According to vdW-DF2, Hf2ZrSe5S (#8) (remark: doubtful: it includes the strain energy of another functional's geometry) has an energy of mixing from Hf2ZrS6 and Hf2ZrSe6 in the Cm structure of 2.825 meV/atom.